With r²SCAN, we obtain for RbNiFeF6 (Imma) a volume of 15.1 Å³ per atom.